Simulation summary

formula  space group  functional  result
orthorhombic InZnRhNi  Pmmm  r²SCAN  B_0 165 GPa
hematophanite (Fe3Pb4O8Cl)  -  r²SCAN+U  theoretical smallest direct band-gap energy E_g,dir 2.41 eV; theoretical electronic band gap E_g with SOC included 2.05 eV
tetragonal In2ScLa  P4/mmm  r²SCAN  abs(C_Q) for Sc 4.18 MHz; max. NQR freq. (Sc) 0.896 MHz
orthorhombic Hg2MgSe3  Imm2  r²SCAN+rVV10 and r²SCAN  elastic stiffness constant C44 20.7 GPa; elastic stiffness constant C55 20.9 GPa; elastic stiffness constant C66 7.6 GPa